With HISS, we obtain for americium iodide (AmI₃) (space group P6₃/m, #176) a largest atomic spin magnetic moment of 5.950 Bohr magnetons.

Calculations on the 99Ru Mössbauer effect in ScMnRu intermetallic (space group Imma, #74) with DFT (r2SCAN) yield a Ru Mössbauer isomer shift with respect to ruthenium metal of 0.14 mm/s, an electric quadrupole interaction parameter eQV_zz for ruthenium of -0.31 mm/s, an electric field gradient V_zz at Ru of -4.05 ×10²¹ V/m² and a η_Q(Ru) of 0.43.

Calculations on Cu at infinite dilution in ordered Hf₀.₂Zr₀.₈N (space group I4/m, #87) with DFT (r2SCAN) yield a Cu solution energy E_sol of 1.06 eV, an E_sol(Cu) at the solubility limit of 1.06 eV, a ΔV per Cu atom of -0.5 Å3 and a ΔH_sol(saturation) − ΔH_sol(elemental reference) of 0.00 eV.

Calculations on silver scandium chromium oxide (AgScCr₂O₈) (space group I-4m2, #119) with DFT (r2SCAN) yield a band-gap shift per unit pressure of -47.3 meV/GPa, a calculated change in band gap per unit volumetric strain of 5.16 eV, a calculated volume deformation potential of the minimum direct band gap of 5.16 eV and an incompressibility K of 109 GPa.

With DFT (r2SCAN), we obtain for lanthanum thorium rhenium nitride (La₂ThRe₂N₆) (space group I4/mmm, #139) a Th quadrupolar coupling magnitude of 814 MHz, a maximum thorium nuclear quadrupole resonance (NQR) frequency of 244 MHz, an electric field gradient V_zz at Re of 32.5 ×10²¹ V/m², a η_Q(Re) of 0.00, a Re quadrupolar coupling magnitude of 1523 MHz and a maximum rhenium nuclear quadrupole resonance (NQR) frequency of 457 MHz.

With LAK, we obtain for a neutral Al vacancy (next to 9 Al and 2 Co) in FeCoAl12 (space group Amm2) (28-atom cell) a DOS near E_F (about ±0.4 eV) of 0.298 states/eV per atom.

Calculations on CsGaF3 (space group Fm-3m) with r²SCAN+rVV10 yield a cell volume per atom of 17.5 Å³ per atom.

Calculations on Ba₄AsBr₅ (space group Immm, #71) with r²SCAN+rVV10 yield a density of 4.29 g/cm³, an energy above the convex hull of competing phases of 50 meV/atom and a cohesive energy of the solid of 4.18 eV/atom.

Calculations on Co₄GeB (space group Pnma, #62) with DFT (r2SCAN) yield a N(E_F) of 0.49 per eV per atom.

Calculations on Y₃Ni₇Pd₂ intermetallic (space group R-3m, #166) with DFT (r2SCAN) yield a resistivity × MFP, worst axis of 21.6 ×10⁻¹⁶ Ω m² and a degree of transport spin polarisation of 4 %.

Calculations on hafnium titanium carbide (HfTi₂C₃) (space group P-3m1, #164) with DFT (r2SCAN) yield a shear modulus of 188 GPa and a Young's modulus E of 453 GPa.

Calculations on an aluminum monovacancy in ordered AgIn₀.₅Al₀.₅O₂ (space group P-3m1, #164) with r²SCAN with HSE06 band edges (remark: further charges may be stable) yield a 0–0 transition energy for electron capture starting from charge state -2 of 0.65 eV, a reorganization energy for electron capture by the q = -2 defect of 0.43 eV, an average vibrational quantum for electron capture by a centre of charge -2 of 60 meV, a lower bound on the Huang–Rhys factor S for electron capture in charge state -2 of 7.2 and a classical ΔE_b for nonradiative electron capture at charge -2 of 0.03 eV.

In experiments on Mn2Sb (P4/nmm), the density is 7 g/cm³. With DFT (r2SCAN), we obtain for Cu2Sb-type Mn₂Sb a density of 6.80 g/cm³.

With r²SCAN+rVV10, we obtain for copper tungsten telluride (Cu₂WTe₄) (space group I-42m, #121) an electric field gradient V_zz at Cu of -1.64 ×10²¹ V/m², a η_Q(Cu) of 0.98, a Cu quadrupolar coupling magnitude of 8.71 MHz, a maximum copper nuclear quadrupole resonance (NQR) frequency of 5.00 MHz, an electric field gradient V_zz at W of 0.99 ×10²¹ V/m² and a η_Q(W) of 0.00.

With DFT (r2SCAN), we obtain for ScCuSn intermetallic (space group P6₃mc, #186) a resistivity × MFP, worst axis of 109 ×10⁻¹⁶ Ω m².

Calculations on ScAlTeO₆ (space group P-31c, #163) with DFT (r2SCAN) (remark: without LO-TO splitting) yield a highest-frequency Γ mode without LO–TO splitting of 793 cm-1.

Calculations on thallium zinc rhodium fluoride (Tl₂Zn₃RhF₁₂) (space group C2/m, #12) with DFT (r2SCAN) yield a NN Rh–F separation of 1.90 angstrom, a NN Zn–F separation of 1.96 angstrom and a NN Tl–F separation of 2.70 angstrom.

Calculations on the ordered Cd₀.₈Zn₀.₂Se₀.₂Te₀.₈ (11-20) surface (space group R3m, #160) (4.5 Å film) with SevenNet-0 (machine-learned potential) yield a surface energy of 0.13 J m⁻².

With DFT-PBEsol, we obtain for Hf3NbN3 (space group R3m) a minimum optical phonon frequency ω_min at the Γ point (imaginary modes negative) of 60.28 cm-1.

Calculations on ZrSn₂S₃Se₃ (space group P3m1, #156) (+0.75% uniaxial strain along [11-20]) with PET-MAD-S 1.6+D3(BJ) (machine-learned potential) yield a cell volume per atom of 24.5 Å³ per atom.

Calculations on a zinc monovacancy in AgZnPS₄ (space group Pna2₁, #33) with r²SCAN with HSE06 band edges (remark: further charges may be stable) yield a (0/−) thermodynamic transition level above the valence band edge of 1.07 eV, a (0/−) thermodynamic transition level below the conduction band edge of 2.33 eV, a (−/2−) thermodynamic transition level above the valence band edge of 1.11 eV and a (−/2−) thermodynamic transition level below the conduction band edge of 2.29 eV.

Calculations on LaZr₂Pd₉ intermetallic (space group P4/mmm, #123) with DFT (r2SCAN) yield a shear modulus of 71.5 GPa, a Young's modulus E of 186 GPa, a Poisson's ratio of 0.30, a density of 10.5 g/cm³, an incompressibility K of 157 GPa and a universal anisotropy index A^U of 0.08.

With DFT (r2SCAN), we obtain for Cu₆Ag intermetallic (space group Immm, #71) a L* value of 86, a CIE a* of 1, a yellowness (b*) of 8 and a colour coordinate C* (CIELAB) of 8.

With r²SCAN+rVV10, we obtain for cadmium arsenide (CdAs₂) (space group P4₁2₁2, #92) a stiffness coefficient c11 of 73.0 GPa, a stiffness coefficient c12 of 41.7 GPa, a stiffness coefficient c13 of 40.3 GPa, a stiffness coefficient c33 of 84.3 GPa, a stiffness coefficient c44 of 22.4 GPa and a stiffness coefficient c66 of 31.4 GPa.